Computed values

crystal & space group & system & method & 900 K Seebeck coefficient when doped to 1e+18 carriers per cubic centimeter [uV/K] & 900 K Seebeck coefficient when doped to 1e+19 carriers per cubic centimeter [uV/K] & 900 K Seebeck coefficient when doped to 1e+20 carriers per cubic centimeter [uV/K] & 900 K Seebeck coefficient when doped to 1e+21 carriers per cubic centimeter [uV/K] \\
\hline
Ge₂SSe₃ & Cm, no. 8 & n-type conduction & r²SCAN + spin-orbit coupling & -560 & -363 & -180 & -80 \\